DFT results

We ran DFT-r2SCAN on monoclinic Ag4 Al7 in C2/m and found that its colour CIELAB (L*) is 91, its colour CIELAB (a*) is 0.00, its colour CIELAB (b*) is 0.00 and its colour CIELAB (C*) is 0.00.
When orthorhombic Ba1 Sb1 Te3 in P2₁2₁2₁ is calculated with r2SCAN+rVV10, the electrons per atom (filled shells, Ba 5p) is 6.0, the band centre from the valence band top (filled shells, Ba 5p) is -13.13 eV, the electrons per atom (filled shells, Sb 5s) is 1.9, the band centre from the valence band top (filled shells, Sb 5s) is -8.88 eV, the electrons per atom (filled shells, Sb 5p) is 2.7 and the electrons per atom (filled shells, Te 5s) is 1.9.
We ran DFT-r2SCAN on tetragonal Au2 Sn1 Zr1 in I4/mmm and found that its plasma frequency is 5.70 eV, its rms Fermi velocity is 7.72 ×10⁵ m/s, its resistivity times mean free path is 12.4 ×10⁻¹⁶ Ω m², its lowest plasma frequency is 5.32 eV, its highest plasma frequency is 6.39 eV and its resistivity times mean free path along best axis is 10.4 ×10⁻¹⁶ Ω m².
We ran DFT-r2SCAN on monoclinic Pt1 Sb1 Sn1 in P2/m and found that its mean Bader charge (Pt) is -1.06 e, its mean Bader charge (Sn) is 0.61 e and its mean Bader charge (Sb) is 0.45 e.
We ran r2SCAN+rVV10 with HSE06 band edges on a Co-on-Sm substitution in orthorhombic Cs1 S4 Si1 Sm1 in P2₁2₁2₁ and found that its emission width at 300 K (electron capture at charge 0) is 0.48 eV.
We ran DFT-r2SCAN on a-SnO₂-MgO-Ga₂O₃ (molar ratio 78.4:18.6:3.1) (remark: a learned potential made the glass) and found that its static dielectric constant is 13.111.
We ran r2SCAN+SOC on rhombohedral F12 In3 K2 Rb1 in R3̄m and found that its valence spin splitting is 0.00 meV, its valence spin splitting coefficient α is 0.00 eV Å, its conduction spin splitting is 0.00 meV and its conduction spin splitting coefficient α is 0.00 eV Å.
When cubic Al4 N1 P3 in Pm3̄m is calculated with HISS, the transverse speed of sound in a polycrystal is 5.398 km/s and the elastic Debye temperature is 738.7 K.